DFT results

At the HSE06 hybrid DFT level, rhombohedral RbZnSeH [R3̄m] shows a cell volume (hexagonal axes, Z = 6) of 566.0 Å³.

According to r2SCAN-L, AuGeBi [P3m1] has a cell volume (Z = 1) of 71.88 Å³.